Calculated properties

We ran DFT-r2SCAN on BaGa2Ge2O8 (P21/c) (remark: without LO-TO splitting) and found that its highest-frequency Γ mode without LO–TO splitting is 884 cm^-1.
We ran r2SCAN+U on trigonal AgNiAlF₆ (P3̄1c, #163) and found that its average spin moment m_s per Ni site including the moments it induces is 2 Bohr magnetons.
When triclinic C₁₀H₂₀CaN₂O₈S₂ (P1̄, #2) is calculated with r2SCAN+rVV10, the E_form is -0.66 eV per atom.
When a randomly substituted solid solution of FeSi₁₋ₓTiₓ (x = 0.767) (Pm3̄m, #221) is calculated with DFT-r2SCAN, the mixing enthalpy is -70.5 meV atom⁻¹, the regular solution parameter Ω is -0.788 eV per shared site, the crystal density is 6.82 g cm⁻³ and the volume expansion relative to Vegard's rule is 0.1 %.
We ran DFT-HSE06 on orthorhombic Ag₃CrF₇ (Cmmm, #65) and found that its largest sphere-integrated Cr moment magnitude is 2.40 Bohr magnetons, its largest sphere-integrated Ag moment magnitude is 0.32 Bohr magnetons and its largest sphere-integrated F moment magnitude is 0.12 Bohr magnetons.
We ran DFT-PBEsol on rhombohedral CuAgSn (R3̄m, #166) and found that its lowest Γ-point phonon frequency excluding acoustic modes (imaginary reported as negative) is 38.91 cm^-1, its basal-plane ρ_e-ph at 300 K is 7.050 μΩ-cm, its phonon contribution to the c-axis resistivity at 300 K is 18.54 μΩ-cm, its e-ph coupling constant is 0.327 and its electronic mean free path at T = 300 K is 14.68 nm.
When triclinic Cs₃PuS₃ (P1̄, #2) is calculated with r2SCAN+rVV10, the absolute local spin moment on Pu including SOC is 4.38 Bohr magnetons.
When trigonal SrNbSbO₆ (P3̄1c, #163) is calculated with DFT-r2SCAN, the band gap pressure coefficient is 16.2 meV/GPa, the calculated hydrostatic deformation potential of the gap (dE_g/dlnV) is -1.40 eV and the bulk modulus −V(∂P/∂V) is 86.5 GPa.
When tetragonal Fe₃Mn₂ (I4/mmm, #139) is calculated with PBEsol+DMFT, the highest long-lived on-site d-electron moment in the paramagnetic (PM) phase is 1.590 Bohr magnetons and the maximum instantaneous local moment of a d shell is 2.343 Bohr magnetons.
When MnGe2Se4 (R-3m) (at 300 K) is calculated with r2SCAN+rVV10 (remark: metallic, and in good metals electrons carry most of the heat; the lattice part leaves out scattering by electrons, so may be too high), the intragrain lattice thermal conductivity along a for a grain size of 100 nm is 4.4 W/m·K, the κ_L ∥ b (within one 100 nm grain) is 4.4 W/m·K and the κ_L along c in a single 100 nm grain is 0.48 W/m·K.
When orthorhombic La₂YBiTe₂ (Imm2, #44) is calculated with r2SCAN+SOC (remark: doubtful: it includes the strain energy of another functional's geometry), the E_form is -1.57 eV per atom.
We ran DFT-r2SCAN on rhombohedral Sc₂PdB₃C₃Bi (R3, #146) and found that its shear modulus is 64 GPa and its Young modulus is 161 GPa.